Calculated properties

formula, symmetry, theory, remark, ΔEf [eV/atom]
C4H6CuO6, "P2_1/c, monoclinic", r²SCAN+rVV10, -, -0.78
GaAlCu2O4, "R-3m, rhombohedral", r²SCAN+D3(BJ)-ATM, -, -1.90
AlIn3AsSb3, "P3m1, trigonal", WC, doubtful: it includes the strain energy of another functional's geometry, -0.10
LiKCsP, "R3m, rhombohedral", PBEsol, -, -0.32
NiCu4P2, Pbcm, r²SCAN+rVV10, -, -0.14
NaH2I3, "Cmc2_1, orthorhombic", r²SCAN+rVV10, -, -0.45
Al9Sb7Te3, "Imm2, orthorhombic", r²SCAN+rVV10, -, -0.29
hexagonal zirconium monoxide, -, HSE06, doubtful: it includes the strain energy of another functional's geometry, -2.83
In2AlPdRhPtZr3, "Pm, monoclinic", r²SCAN+rVV10, doubtful: it includes the strain energy of another functional's geometry, -0.88
C8H6BrN3S, P21/c, r²SCAN+rVV10, -, 0.05
Sr4NaB3N6, "Im-3m, cubic", r²SCAN, -, -1.26
Ga3BNAs3, "Amm2, orthorhombic", BEEF-vdW, -, -0.11
Sn4Ge3Pb2Si, R3m, PET-OMAD-S (machine-learned potential), -, 0.19
KNaSnS3, Cmcm, r²SCAN+rVV10, -, -1.01
Ga3Al5Co6, "Pm, monoclinic", r²SCAN, -, -0.33
Ir8HfMg3, "P3m1, trigonal", MACE-MPA-0 (machine-learned potential), -, -0.40